First-principles data

We ran DFT (r2SCAN) on Y$_{8}$C$_{3}$OSe$_{4}$ (R-3m, #166) and found that its plasma energy is 3.4 eV, its root mean square Fermi speed is 0.58 ×10⁶ m/s, its coupling weighted logarithmic mean phonon energy is 25 meV, its coupling weighted root mean square phonon energy is 31 meV, its lambda times mean square phonon energy is 310 meV² and its phonon energy below which half of lambda lies is 23 meV.
When ZnY$_{4}$Te$_{3}$ (Cmmm, #65) is calculated with PBEsol+SOC, the plasma energy is 2.5 eV, the root mean square Fermi speed is 0.42 ×10⁶ m/s, the states of both spins at Fermi level is 0.38 per eV per atom, the electron phonon coupling lambda is 0.22, the transport electron phonon coupling is 0.23 and the phonon energy below which half of the transport coupling lies is 14 meV.
We ran DFT (r2SCAN) on tetragonal zirconium trialuminide and found that its plasma energy (a) is 4.8 eV and its plasma energy (c) is 3.5 eV.
When ZnCu$_{3}$Ca$_{4}$ (Pmm2, #25) is calculated with DFT (r2SCAN), the plasma energy (a) is 4.2 eV, the plasma energy (b) is 5.2 eV and the plasma energy (c) is 3.4 eV.
We ran DFT (r2SCAN) on Al$_{5}$Ge (Cmmm, #65) and found that its plasma energy is 10.9 eV, its root mean square Fermi speed is 1.41 ×10⁶ m/s, its coupling weighted logarithmic mean phonon energy is 16 meV, its coupling weighted root mean square phonon energy is 22 meV, its lambda times mean square phonon energy is 340 meV² and its phonon energy below which half of lambda lies is 16 meV.
When Mg2PtAg (Fm-3m) is calculated with DFT (r2SCAN), the plasma energy is 7.8 eV, the root mean square Fermi speed is 1.13 ×10⁶ m/s, the coupling weighted logarithmic mean phonon energy is 11 meV, the coupling weighted root mean square phonon energy is 17 meV, the lambda times mean square phonon energy is 71 meV² and the phonon energy below which half of lambda lies is 9.7 meV.
When TaNi2 (I4/mmm) is calculated with DFT (r2SCAN), the plasma energy is 4.3 eV, the root mean square Fermi speed is 0.48 ×10⁶ m/s, the states of both spins at Fermi level is 0.39 per eV per atom, the electron phonon coupling lambda is 0.31, the transport electron phonon coupling is 0.30 and the phonon energy below which half of the transport coupling lies is 18 meV.
We ran DFT (r2SCAN) on MgPdBi (F-43m) and found that its plasma energy is 6.0 eV, its root mean square Fermi speed is 0.91 ×10⁶ m/s, its coupling weighted logarithmic mean phonon energy is 11 meV, its coupling weighted root mean square phonon energy is 14 meV, its lambda times mean square phonon energy is 72 meV² and its phonon energy below which half of lambda lies is 11 meV.
We ran DFT (r2SCAN) on Al$_{4}$HfC$_{4}$ (P-3m1, #164) and found that its plasma energy is 1.7 eV, its root mean square Fermi speed is 0.39 ×10⁶ m/s, its coupling weighted logarithmic mean phonon energy is 33 meV, its coupling weighted root mean square phonon energy is 47 meV, its lambda times mean square phonon energy is 580 meV² and its phonon energy below which half of lambda lies is 43 meV.